DFT results

r2SCAN with HSE06 band edges predicts that the InGaAs₂(110)–VNi₂Ga interface (remark: this method failed its lab check) has a ΦBn of -0.25 eV and a ΦBp of 0.76 eV. r2SCAN with HSE06 band edges gives the Si(100)–MoSi₂ interface, with interfacial H (remark: this method failed its lab check) a ΦBn of 0.65 eV and a ΦBp of 0.47 eV. r2SCAN+rVV10 with HSE06 band edges gives a film of Ir(100) on WO₃(001) (remark: this method failed a lab check: a barrier's change between two metals on one substrate) a ΦBn of -0.545 eV and a ΦBp of 2.21 eV. r2SCAN+rVV10 with HSE06 band edges predicts that Al3Sc(111) on ZrO2-ended BaZrO3(001) (cubic perovskite structure) has a ΦBn of 0.95 eV. r2SCAN+rVV10 with HSE06 band edges gives Im-3m Nb(110) on Cm AlGa3N4(010) [wurtzite (11-20)] (remark: this method failed a lab check: a barrier's change between two metals on one substrate) a ΦBn of 1.12 eV and a ΦBp of 2.61 eV. r2SCAN+rVV10 with HSE06 band edges predicts that a film of WB(112) on Sr₂TiO₄(001) (remark: this method failed a lab check: a barrier's change between two metals on one substrate) has a ΦBn of 0.25 eV and a ΦBp of 3.28 eV. r2SCAN+rVV10 with HSE06 band edges predicts that a film of bcc W(110) on SnS₂(0001) (remark: this method failed a lab check: a barrier's change between two metals on one substrate) has a ΦBn of 0.75 eV and a ΦBp of 1.53 eV. r2SCAN+rVV10 with HSE06 band edges predicts that a film of TiN(100) on SrCN₂(011̄2) (remark: this method failed a lab check: a barrier's change between two metals on one substrate) has a ΦBn of 1.25 eV and a ΦBp of 3.16 eV. r2SCAN with HSE06 band edges predicts that the GaP(110)–Zr₅Si₃ interface (remark: this method failed a lab check: a barrier's change between two contacts on one III–V crystal; this method failed a lab check: a barrier's change between two nitrides or other such compounds on Si or Ge) has a ΦBn of 1.08 eV and a ΦBp of 1.15 eV. r2SCAN with HSE06 band edges predicts that the β-Ga₂O₃(100)–HfPd₃ interface (remark: this method failed its lab check) has a ΦBn of 0.50 eV and a ΦBp of 3.68 eV. r2SCAN+rVV10 with HSE06 band edges gives a film of Au(111) on MgB₇(011), coincidence cell 3 (remark: this method failed a lab check: a barrier's change between two metals on one substrate) a ΦBn of 1.44 eV and a ΦBp of 0.713 eV. r2SCAN+rVV10 with HSE06 band edges predicts that a film of CoSi(100) on InGaAs₂(100) [zincblende (110)] (remark: this method failed a lab check: a barrier's change between two metals on one substrate) has a ΦBn of -0.03 eV and a ΦBp of 0.58 eV.